| crystal | space group | case | theory | Sommerfeld coefficient [mJ/(mol K²)] |
|---|---|---|---|---|
| TiAu$_{2}$Al | #123 | (110) surface, slab thickness = 4.3 Å | PBEsol+DMFT | 26.840 |
| LaCoPt$_{2}$Al$_{2}$ | #66 | - | PBEsol+DMFT | 5.766 |